Computed values

When SmNiGe3 (Cmmm) is calculated with DFT-r2SCAN, the volume of the conventional unit cell (20 atoms) is 365.8 Å³. We ran DFT-r2SCAN on Ac(HSO4)3 (P63) and found that its cell volume V is 484.5 Å³ and its number of formula units Z is 2. When Cs2KRbCa4Sb4 (I4mm) is calculated with SCAN+rVV10, the unit cell volume is 994.1 Å³ and the number of formula units Z is 2. We ran DFT (LDA) on ordered AlTe0.25S0.25Se0.5 (P3m1) and found that its cell volume is 197.2 Å³ and its number of atoms in the cell is 8. When CsCl-type TiZn is calculated with DFT-PBE, the volume of the conventional unit cell (2 atoms) is 31.10 Å³. We ran PET-OMat-S (machine-learned potential) on EuPt (Cmcm) and found that its conventional cell volume is 197.8 Å³ and its number of atoms in the cell is 8. When TaIrCo2 (P4/mmm) is calculated with r2SCAN+rVV10, the cell volume V is 51.19 Å³, the number of atoms in the cell is 4 and the volume per atom is 12.80 Å³. We ran DFT-PBEsol on δ-tungsten mononitride and found that its cell volume (2 atoms) is 20.12 Å³ and its volume per atom is 10.06 Å³. When Ba2In2Ge2As (C2/m) is calculated with DFT-r2SCAN, the unit cell volume is 434.1 Å³ and the number of formula units Z is 2. When Rh2Pt4In5Sn3 (Pm) is calculated with HISS, the unit cell volume is 286.5 Å³, the number of atoms in the cell is 14 and the volume per atom is 20.46 Å³. We ran DFT-PBEsol on ZnSn3 (P63/mmc) and found that its unit cell volume is 190.4 Å³ and its number of atoms in the cell is 8. We ran MACE-MPA-0 (machine-learned potential) on Y4NiPd2PtAs4 (Pm) and found that its conventional cell volume is 238.9 Å³ and its number of formula units Z is 1. When CuZnGe (F-43m) is calculated with DFT-PBEsol, the volume of the unit cell is 184.5 Å³ and the number of atoms in the cell is 12. We ran MACE-MPA-0 (machine-learned potential) on CuCrS2 (copper chromium disulfide) (R3m) and found that its volume of the conventional unit cell (hexagonal axes) is 199.9 Å³, its number of formula units Z is 3 and its volume per atom is 16.66 Å³. We ran PET-OMAD-S (machine-learned potential) on Sc5AsSe4 (Immm) and found that its unit-cell volume (Z = 2) is 393.3 Å³. We ran DFT-PBEsol on RbLiTa2O6 (R32) and found that its volume of the unit cell (hexagonal axes) is 371.2 Å³ and its number of formula units Z is 3.